When Ag2CuPtO4 (space group P2/m) is calculated with DFT (r2SCAN), the Neel temperature is 107 K, the mean field temperature is 269 K, the Curie Weiss temperature is -222 K, the magnon bandwidth is 197 meV, the fastest magnon speed is 94 km/s and the slowest magnon speed is 2.9 km/s. We ran r²SCAN+U on Sr2NiTeO6 (space group P21/c) and found that its Neel temperature is 19 K, its mean field temperature is 40 K, its Curie Weiss temperature is -98 K, its magnon bandwidth is 19 meV and its fastest magnon speed is 11 km/s. In experiments on Sr2NiTeO6 (monoclinic double perovskite, C2/m), the Néel temperature is 35 K (powder). In experiments on Sr2NiTeO6 (phase not stated), the Curie-Weiss temperature is -210 K (nanostructure, nanocrystalline sample, magnetic susceptibility). We ran DFT (r2SCAN) on CaFe2O5Sr (space group Pna21) and found that its Neel temperature is 690 K, its mean field temperature is 1030 K, its Curie Weiss temperature is -1010 K, its magnon bandwidth is 120 meV, its fastest magnon speed is 39 km/s and its slowest magnon speed is 33 km/s. When Ba2FeN2 (space group C2/m) is calculated with DFT (r2SCAN), the Neel temperature is 67 K, the mean field temperature is 1290 K, the Curie Weiss temperature is -1280 K, the magnon bandwidth is 76 meV, the fastest magnon speed is 40 km/s and the slowest magnon speed is 17 km/s. We ran DFT (r2SCAN) on GaLiO8V4 (space group I-4) and found that its Neel temperature is 78 K, its mean field temperature is 250 K, its Curie Weiss temperature is -80 K, its magnon bandwidth is 115 meV and its fastest magnon speed is 22 km/s. When F9Mn2Rb3Sr (space group P-3m1) is calculated with r²SCAN+U, the Neel temperature is 15 K, the mean field temperature is 44 K, the Curie Weiss temperature is -46 K, the magnon bandwidth is 4.5 meV and the fastest magnon speed is 1.7 km/s. We ran DFT (r2SCAN) on AgBiPdF6 (space group P42nm) and found that its Neel temperature is 7.7 K, its mean field temperature is 15 K, its Curie Weiss temperature is -23 K, its magnon bandwidth is 5.6 meV and its fastest magnon speed is 1.7 km/s. When Y2MnAgC (space group P4/mmm) is calculated with DFT (r2SCAN), the Neel temperature is 890 K, the mean field temperature is 1320 K, the magnon bandwidth is 382 meV and the fastest magnon speed is 75 km/s. When CoNa3O3 (space group P-1) is calculated with r²SCAN+U, the Neel temperature is 17 K, the mean field temperature is 137 K, the Curie Weiss temperature is 111 K, the magnon bandwidth is 34 meV, the fastest magnon speed is 1.4 km/s and the slowest magnon speed is 0.28 km/s. When F6InLiPd (space group P42nm) is calculated with DFT (r2SCAN), the Neel temperature is 1.4 K, the mean field temperature is 18 K and the Curie Weiss temperature is -16 K. When F4MnNa2 (space group Pbam) is calculated with r²SCAN+U, the Neel temperature is 3.2 K, the mean field temperature is 11 K, the Curie Weiss temperature is 9.8 K, the magnon bandwidth is 2.2 meV, the fastest magnon speed is 0.12 km/s and the slowest magnon speed is 0.02 km/s. We ran DFT (r2SCAN) on CoCuIrSi (space group F-43m) and found that its Neel temperature is 270 K, its mean field temperature is 366 K, its magnon bandwidth is 209 meV and its fastest magnon speed is 110 km/s. When ZrMoO4 (space group C2/m) is calculated with r²SCAN+U, the Neel temperature is 66 K, the mean field temperature is 177 K, the Curie Weiss temperature is 147 K, the magnon bandwidth is 88 meV and the fastest magnon speed is 6.5 km/s. When CaFeLaO6Ti (space group Pc) is calculated with r²SCAN+U, the Neel temperature is 25 K, the mean field temperature is 46 K, the Curie Weiss temperature is -72 K, the magnon bandwidth is 6.1 meV and the fastest magnon speed is 4.2 km/s. When CrInTi2 (space group P4/mmm) is calculated with DFT (r2SCAN), the Neel temperature is 536 K, the mean field temperature is 702 K, the Curie Weiss temperature is 557 K and the magnon bandwidth is 444 meV. When SrBi3Fe3TiO12 (space group R3) is calculated with DFT (r2SCAN), the Neel temperature is 361 K, the mean field temperature is 668 K, the Curie Weiss temperature is -655 K, the magnon bandwidth is 103 meV, the fastest magnon speed is 9.0 km/s and the slowest magnon speed is 4.8 km/s. We ran r²SCAN+rVV10 on AtGdO (space group P4/nmm) and found that its Neel temperature is 3.1 K, its mean field temperature is 13 K, its Curie Weiss temperature is -29 K, its magnon bandwidth is 0.97 meV and its fastest magnon speed is 0.24 km/s. We ran DFT (r2SCAN) on CuMg9O10 (space group C2/m) and found that its Neel temperature is 8.0 K, its mean field temperature is 20 K, its magnon bandwidth is 17 meV and its fastest magnon speed is 3.0 km/s. We ran DFT (r2SCAN) on AlGdO3 perovskite (space group Pnma) and found that its Neel temperature is 6.9 K, its mean field temperature is 9.5 K, its Curie Weiss temperature is -8.1 K, its magnon bandwidth is 0.74 meV and its fastest magnon speed is 0.23 km/s. In the lab, AlGdO3 (Pnma) shows a Néel temperature of 3.87 K and a Curie-Weiss temperature of -4.6 K (orthorhombic perovskite). We ran DFT (r2SCAN) on AlSc (space group P4/mmm) and found that its Neel temperature is 130 K, its mean field temperature is 185 K, its Curie Weiss temperature is 105 K and its magnon bandwidth is 513 meV. When O6PaPb2V (space group P21/c) is calculated with DFT (r2SCAN), the Neel temperature is 24 K, the mean field temperature is 37 K, the Curie Weiss temperature is -31 K, the magnon bandwidth is 10 meV, the fastest magnon speed is 6.9 km/s and the slowest magnon speed is 1.9 km/s.